When the (001) surface of K2FeP2O7 [P-421m, tetragonal] (2 K termination above 2 O, from the bulk band edges) is calculated with hybrid DFT (HSE06), the surface electron affinity (EA) is -1.4 eV.
When La2Pd6Si [P-3m1] is calculated with DFT (r2SCAN), the V/N is 19 Å3/atom.
When La2Cu4Zn3Ga [P-4m2] is calculated with DFT (r2SCAN), the interband contribution to ε2 at 0.5 eV is 98, the interband contribution to ε2 at 0.75 eV is 64, the interband contribution to ε2 at 1 eV is 51, the interband contribution to ε2 at 1.25 eV is 38, the interband contribution to ε2 at 1.5 eV is 24 and the interband contribution to ε2 at 2 eV is 14.
When the Li(i) defect in cubic scandium oxide [Ia-3, cubic] (growth conditions giving the lowest defect formation energy) is calculated with r2SCAN with HSE06 band edges (remark: further charges may be stable), the energy of defect formation with the Fermi level at the gap centre is -0.55 eV.